a-Al$_{40}$O$_{60}$, Ce$_{Al}$ center | HSE06 hybrid DFT (remark: this method missed its lab check; a learned potential made the glass) | standard deviation over sites of the vertical charge transition level above the VBM, charge +1 to 0: 0.46 eV | standard deviation over sites of the vertical charge transition level above the VBM, charge 0 to +1: 0.54 eV
Ba$_{9}$Cd$_{4}$Sb$_{8}$Te in Pbam | r2SCAN+rVV10 | bulk modulus: 33 GPa
KLiFeCl$_{5}$ in C2/c | HSE06 hybrid DFT | max abs(m) in Fe atomic spheres: 3.94 Bohr magnetons | max abs(m) in Cl atomic spheres: 0.14 Bohr magnetons
BaHo2ZnO5 in Pnma | r2SCAN meta-GGA | static dielectric constant ε$_{0}$: 19; vs measured: static permittivity 17.2 (ceramic, at 9.8 GHz)
RhPt$_{2}$ in I4/mmm | r2SCAN meta-GGA | fractional change in magnetic moment per fractional change in volume: 2.72 | bulk modulus of elasticity: 251 GPa
ZnGaAlSe$_{4}$ in I-4 | r2SCAN meta-GGA | distance to the convex hull: 10 meV atom⁻¹ | cohesive energy: 3.44 eV per atom | crystal density: 4.72 g cm⁻³
Y$_{4}$Au$_{2}$ZnGa in R-3m | r2SCAN meta-GGA | bulk modulus: 79 GPa
C18H13ClN2O in P-1 | r2SCAN+rVV10 | per-atom electron population of the occupied N(2p) states: 3.4 | N 2p-band center vs. VBM (occupied states): -3.71 eV | per-atom electron population of the occupied Cl(3p) states: 5.1 | Cl 3p-band center vs. VBM (occupied states): -3.34 eV